First-principles data

Compound & Symmetry & System & Method & Remark & K$_{0}$ [GPa] & measured \\
\hline
LaPd$_{3}$Au$_{2}$ & No. 191 & - & r2SCAN & - & 134 & - \\
PdPtAuIn & Pmmm & - & r2SCAN & - & 173 & - \\
Bi$_{3}$ScO$_{6}$ & No. 14 & - & r2SCAN & - & 127 & - \\
Ti$_{4}$O$_{7}$ & No. 1 & - & r2SCAN+U & - & 186 & - \\
NiRuGaAl & Pmmm & - & r2SCAN & - & 204 & - \\
Y$_{3}$Fe$_{2}$Cd & No. 123 & - & r2SCAN & doubtful: it relaxed to a cell whose proportions differ from the given one's by over 8% & 60 & - \\
TaHf2W3 & P4/mmm & - & PBEsol & - & 206 & - \\
CuF2·2H2O & C2/m & - & r2SCAN+rVV10 & - & 49 & - \\
Hf$_{3}$Zr$_{3}$MnBi$_{2}$ & No. 189 & - & r2SCAN & - & 105 & - \\
RbSbB$_{2}$O$_{6}$ & No. 9 & - & r2SCAN & - & 68 & - \\
KTlBiH & No. 156 & keeping the KInBiH lattice & PBEsol & - & 20 & - \\
ZrNb$_{3}$ & No. 71 & - & r2SCAN & - & 144 & - \\
LaZn$_{4}$Si$_{3}$ & No. 123 & - & r2SCAN & - & 87 & - \\
Ni$_{3}$Co$_{4}$Ge$_{2}$ & No. 164 & - & r2SCAN & doubtful & 186 & - \\
ErMnGe & No. 62 & - & r2SCAN & - & 86 & - \\
Y$_{2}$Pt$_{2}$Zn$_{15}$ & No. 166 & - & r2SCAN & - & 105 & - \\
LiNbO$_{3}$ & No. 29 & - & r2SCAN & - & 109 & LiNbO3 (R3c): bulk modulus 112 GPa \\
CdMnP & No. 129 & - & PBEsol & - & 130 & - \\
ZrTa$_{2}$AlC$_{2}$ & No. 194 & - & PBEsol & - & 209 & - \\
YInSe3 & R3c & - & PBEsol & - & 62 & - \\
beryl (Be$_{3}$Al$_{2}$Si$_{6}$O$_{18}$) & - & - & BLYP & - & 165 & bulk modulus 181.09 GPa (beryl, single crystal, 298 K, adiabatic, sample of density 2.698 g/cm3, Hill average from single-crystal elastic constants, ultrasonic pulse) \\
SrGe$_{7}$P$_{12}$ & No. 148 & - & r2SCAN & - & 49 & - \\
Zr$_{2}$RhGe$_{2}$ & No. 12 & - & r2SCAN & - & 157 & - \\
SrPd$_{2}$O$_{4}$ & No. 88 & - & r2SCAN & - & 108 & - \\